Simulation summary

formula; symmetry; system; method; remark; result
MAX-phase Ta2GaC; -; Mn dopant on a Ga site, 1 of 8 replaced; DFT-HSE06; -; "DOS within ~0.4 eV of EF 0.293 states/eV per atom; spin polarisation near the Fermi level -1.44 %; net magnetic moment of the simulation cell (spin only) 3.786 Bohr magnetons; largest local magnetic moment (spin contribution) 4.354 Bohr magnetons"
YNi4Sn12; Im-3; -; DFT-r2SCAN; -; EFG asymmetry parameter η at the Sn site 0.66
YScCu2Ga2; P-3m1, #164; -; DFT-r2SCAN; -; bulk elastic modulus 96 GPa
Cs3Tl2Cl9 (01-12); R-3c, #167; terminated by a half-occupied layer of Cl, with Cs beneath, from the bulk band edges; r2SCAN+rVV10; -; valence band maximum below the vacuum level 7.5 eV
Ti2VAuC; P4/mmm, #123; -; DFT-r2SCAN; -; "partial DOS of Ti 3d states at EF per eV and Ti atom 0.63; partial DOS of V 3d states at EF per eV and V atom 0.77; partial DOS of Au 5d states at EF per eV and Au atom 0.12; partial DOS of C 2p states at EF per eV and C atom 0.055"
PbHf0.75Ti0.25O3/SrSnO3 interface on a (001) KTaO3 substrate; -; -; a dielectric-dependent hybrid with spin–orbit coupling; this method failed a lab check: barrier for electrons; CBO (SrSnO3 relative to PbHf0.75Ti0.25O3) -0.059 eV
CaMg5Sn2; Immm, #71; 119Sn Mössbauer spectrum; DFT-r2SCAN; -; "tin isomer shift referenced to SnO2 or CaSnO3 1.88 mm/s; Sn quadrupole splitting 0.42 mm/s; Vzz at the Sn nucleus -4.75 ×10²¹ V/m²; EFG asymmetry parameter η at the Sn site 0.69"
YMgGe; I4/mmm, #139; -; DFT-r2SCAN; -; "Vzz at the Y nucleus 2.32 ×10²¹ V/m²; EFG asymmetry parameter η at the Y site 0.00; Vzz at the Mg nucleus 0.46 ×10²¹ V/m²; EFG asymmetry parameter η at the Mg site 0.28; magnitude of the Mg quadrupole coupling constant 2.22 MHz; highest ν_NQR(Mg) 0.656 MHz"
Cs2PbSbH; P21/m; (010) surface, 9.3 Å film; HISS; -; conduction band minimum below the vacuum level 2.5 eV
K3Sn2Br7; I4/mmm, #139; -; r2SCAN+rVV10; -; "mean Bader atomic volume of potassium 26.3 Å3; mean Bader atomic volume of tin 21.6 Å3; mean Bader atomic volume of bromine 45.0 Å3"
Ta3C2 (0001); R-3c, #167; 9.9 Å thin film; PET-OMat-S (machine-learned potential); -; surface energy per unit area 3.2 J/m2
ordered Ga0.125Al0.875P0.25As0.75; Pm, #6; biaxial ε∥ = -1%, (100) plane; GLLB-SC; -; hole effective mass (harmonic mean over directions) 0.311 m_e